First-principles data

tetragonal Al1 C2 Th2 in I4/mmm
functional: r2SCAN+rVV10
cell volume V (Z = 2): 185.2 Å³

tetragonal Ca1 Ge2 Ni1 Ru1 in I-4m2
functional: r2SCAN
cell volume: 171.2 Å³
number of formula units Z: 2
volume per atom: 17.12 Å³

rhombohedral Hf1 O3 Sn1 in R-3
functional: HSE06
volume of the unit cell (hexagonal axes, 30 atoms): 576.9 Å³

SrHfO3 in Pnma
functional: PBEsol
unit cell volume (20 atoms): 267.2 Å³

tetragonal Co1 Ga2 Se4 in I-42m
functional: HISS
volume of the conventional unit cell: 334.2 Å³
number of formula units Z: 2

In2AlGaTe4 in P3m1
functional: PBE+D3(BJ)
volume of the conventional unit cell: 259.3 Å³
number of atoms in the cell: 8

cubic Ga1 Ir2 Ti1 in Fm-3m
functional: PET-MAD-S 1.6 (machine-learned potential)
volume of the unit cell: 230.4 Å³
number of formula units Z: 4

tetragonal Au2 Mo1 Nb2 in I4/mmm
functional: r2SCAN+SOC
unit cell volume: 170.8 Å³
number of formula units Z: 2

triclinic Ga4 S3 Se2 Te1 in P1
functional: PBE
cell volume: 255.3 Å³
number of formula units Z: 1

PtRhCu10 in C2/m
functional: LDA
cell volume V (24 atoms): 275.0 Å³

Sc4Li3Zn in P4/mmm
functional: MACE-MPA-0 (machine-learned potential)
cell volume: 163.7 Å³
number of formula units Z: 1

α-calcium difluoride
functional: PBEsol+D3(BJ)
unit cell volume: 155.5 Å³
number of formula units Z: 4
volume per atom: 12.96 Å³

orthorhombic Ag4 Au1 in Immm
functional: EAM (force field)
volume of the conventional unit cell (10 atoms): 169.2 Å³

tetragonal Cu1 F4 Sr1 in I4/mcm
functional: r2SCAN
conventional cell volume: 339.4 Å³
number of atoms in the cell: 24

Sc5As3Se3 in Pmm2
functional: r2SCAN
cell volume V (Z = 1): 329.0 Å³
volume per atom: 29.91 Å³

orthorhombic Nb1 Pt2 in Immm
functional: LDA
conventional cell volume: 91.06 Å³
number of formula units Z: 2
volume per atom: 15.18 Å³

trigonal C18 Hg1 Si18 in P3m1
functional: r2SCAN
cell volume V (37 atoms): 395.9 Å³

monoclinic Al2 Ba3 Ge1 Si1 in C2/c
functional: PBEsol
cell volume: 860.8 Å³
number of atoms in the cell: 28
volume per atom: 30.74 Å³

orthorhombic F1 Mo2 O3 in Cmcm
functional: r2SCAN+U
unit cell volume: 294.2 Å³
number of atoms in the cell: 24
volume per atom: 12.26 Å³

Ba3GeBr2 in P-3m1
functional: r2SCAN+rVV10
cell volume V (Z = 1): 201.7 Å³
volume per atom: 33.62 Å³

tetragonal Ir3 Zn1 in I4/mmm
functional: PBEsol
unit-cell volume (8 atoms): 110.5 Å³
volume per atom: 13.81 Å³

monoclinic Au1 Cl1 Cs4 in P2/m
functional: r2SCAN+rVV10
unit cell volume: 386.2 Å³
number of formula units Z: 1
volume per atom: 64.36 Å³

orthorhombic O8 Ta3 W1 in Cmmm
functional: PBEsol
unit cell volume: 276.4 Å³
number of atoms in the cell: 24
volume per atom: 11.52 Å³

rhombohedral As1 Ni1 O3 in R3c
functional: SevenNet-l3i5 (machine-learned potential)
remark: not the ground state
conventional cell volume (hexagonal axes, 30 atoms): 333.9 Å³